{"compound": "Ar", "space_group": "R-3m", "system": "at 2 GPa", "method": "rVV10", "enthalpy difference with respect to bcc [meV atom⁻¹]": -10.67}